monoclinic Sc3Pd7Si4 [No. 12]
functional: r2SCAN, with independent particles
film's extinction coefficient k at 193 nm: 1.71
film's refractive index n at 193 nm: 1.70
thickness for an optical density of 3 at 193 nm: 63 nm

triclinic HgIn2Se2Br3 [No. 2]
functional: r2SCAN+rVV10 with the gap of HSE06, with independent particles
film's extinction coefficient k at 193 nm: 1.45
film's refractive index n at 193 nm: 2.24